| Compound | Symmetry | Method | Result |
|---|---|---|---|
| PtGe15Te8Se8 | P1 | DFT-r2SCAN | conventional cell volume (Z = 1) 823.7 Å³; volume per atom 25.74 Å³ |
| Na2Zn2O3 | P2_1/c | DFT-r2SCAN | conventional cell volume 178.0 Å³; number of formula units Z 2; volume per atom 12.72 Å³ |
| SnSi3O8 | R3m | PBEsol+U | conventional cell volume (hexagonal axes) 717.1 Å³; number of formula units Z 3 |
| In2AlGa3As6 | C2 | DFT-PBEsol | conventional cell volume (24 atoms) 586.3 Å³ |
| SnTi3O8 | P-4 | DFT-PBEsol | conventional cell volume 288.8 Å³; number of formula units Z 1; volume per atom 24.07 Å³ |
| CaCdC2O6 | R-3 | MACE-MPA-0 (machine-learned potential) | conventional cell volume (hexagonal axes) 370.8 Å³; number of formula units Z 3; volume per atom 12.36 Å³ |
| TaMo | Cmmm | DFT-r2SCAN | conventional cell volume (Z = 2) 66.73 Å³; volume per atom 16.68 Å³ |
| Au2InAl2 | P63/mmc | DFT-r2SCAN | conventional cell volume 197.7 Å³; number of atoms in the cell 10 |
| rhombohedral Sb2Se3 | R-3m | r²SCAN+D4 | conventional cell volume (hexagonal axes, Z = 3) 408.6 Å³; volume per atom 27.24 Å³ |
| YAlC | Cmcm | rev-vdW-DF2 | conventional cell volume 194.5 Å³; number of formula units Z 4 |
| MnIr4 | I4/m | DFT-PBEsol | conventional cell volume 135.6 Å³; number of atoms in the cell 10; volume per atom 13.56 Å³ |
| Sc2HfGeO7 | Cmc2_1 | SevenNet-l3i5+D3(BJ) (machine-learned potential) | conventional cell volume 520.7 Å³; number of atoms in the cell 44 |
| BaBiO2Cl | Cmcm | DFT-r2SCAN | conventional cell volume 441.8 Å³; number of atoms in the cell 20 |
| TaTiN | P-3m1 | DFT-PBEsol | conventional cell volume (6 atoms) 75.84 Å³; volume per atom 12.64 Å³ |
| MgNi2O4 | Cmcm | r²SCAN+U | conventional cell volume (28 atoms) 250.0 Å³ |
| Sc2NbVAl4Sb4 | C222 | MACE-MPA-0 (machine-learned potential) | conventional cell volume (Z = 2) 472.9 Å³; volume per atom 19.70 Å³ |
| VTiSiC3 | P3m1 | DFT-PBEsol | conventional cell volume 68.52 Å³; number of formula units Z 1 |
| CdV2(P2O7)2 | P-1 | r²SCAN+U | conventional cell volume 250.1 Å³; number of formula units Z 1; volume per atom 11.91 Å³ |
| Al4Te3SeAt4 | P1 | rVV10 | conventional cell volume 440.5 Å³; number of atoms in the cell 12 |
| BaP2HfO6 | R-3 | mBEEF | conventional cell volume (hexagonal axes, 30 atoms) 458.2 Å³ |
| tetragonal TlInTe2 | I4/mcm | DFT-r2SCAN | conventional cell volume (Z = 4) 545.6 Å³ |
| PtSeI | P2/m | r²SCAN+D4 | conventional cell volume (Z = 2) 161.0 Å³ |
| Al2CS | I-42d | r²SCAN+rVV10 | conventional cell volume 241.8 Å³; number of atoms in the cell 16; volume per atom 15.11 Å³ |
| NaAg2Cl3 | I4/mmm | r²SCAN+rVV10 | conventional cell volume 252.2 Å³; number of atoms in the cell 12 |